Computed values

monoclinic Fe3Sb2O10 (C2, no. 5) was studied in r²SCAN+U, where its unit cell volume (30 atoms) equals 324.3 Å³.
tetragonal CrPt6In (P4/mmm, no. 123) was studied in GGA-PBEsol, where its unit cell volume equals 121.2 Å³, its number of formula units Z equals 1 and its volume per atom equals 15.14 Å³.
TiCuAl (I4mm) was studied in EAM (force field) (remark: doubtful: it relaxed to a cell whose proportions differ from the given one's by over 8%), where its unit cell volume (6 atoms) equals 93.38 Å³.
trigonal MgCdZnAs2 (P3m1, no. 156) was studied in r²SCAN, where its unit cell volume equals 105.3 Å³ and its number of formula units Z equals 1.
Within GGA-PBEsol, blue gold (AuIn2) is found to have a unit cell volume of 279.2 Å³ and a number of atoms in the cell of 12.
Within EAM (force field), AgAuPb8 (C222) is found to have a unit cell volume of 593.9 Å³ and a number of atoms in the cell of 20.
Hf2CuAuGa2 (P3m1) was studied in r²SCAN, where its unit cell volume equals 103.0 Å³ and its number of formula units Z equals 1.
Within HSE06, monoclinic CaAg2SiSTe3 (Cm, no. 8) is found to have a unit cell volume (16 atoms) of 479.6 Å³.